Calculated properties

Crystal & Space group & Functional & Remark & Result \\
\hline
BaHg2 & Imma & DFT-PBEsol & - & volume of the conventional unit cell 356.0 Å³; number of atoms in the cell 12 \\
PaSb$_{2}$ & P4/nmm, tetragonal & DFT-r2SCAN & - & volume of the conventional unit cell (Z = 2) 165.7 Å³ \\
double perovskite Ba$_{2}$MgO$_{6}$W & Fm$\bar{3}$m, cubic & r2SCANh & - & volume of the conventional unit cell (40 atoms) 530.4 Å³ \\
Ca$_{8}$Rh & Fm$\bar{3}$m, cubic & mBEEF & - & volume of the conventional unit cell (36 atoms) 1461 Å³ \\
C$_{3}$Nb$_{2}$Ti$_{2}$ & I4/mmm, tetragonal & DFT-r2SCAN & - & volume of the conventional unit cell 171.0 Å³; number of formula units Z 2 \\
Cl$_{6}$CsNa$_{2}$Rh & R$\bar{3}$, rhombohedral & MACE-MPA-0 (machine-learned potential) & - & volume of the conventional unit cell (hexagonal axes) 971.8 Å³; number of formula units Z 3 \\
Ag$_{5}$Mg$_{2}$Sn & Pbam, orthorhombic & DFT-r2SCAN & - & volume of the conventional unit cell 294.4 Å³; number of atoms in the cell 16 \\
Cl$_{5}$KPb$_{2}$ & P2$_{1}$/c, monoclinic & rev-vdW-DF2 & it relaxed far from the starting structure & volume of the conventional unit cell 873.6 Å³; number of atoms in the cell 32 \\